{"formula": "mercury(II) chloride", "sg": "Pnma, orthorhombic", "case": "lattice parameters and atomic positions from r2SCAN+rVV10", "xc": "CAM-B3LYP", "calculated min. direct gap [eV]": 7.11, "experiment": "band gap = 4.4 eV"}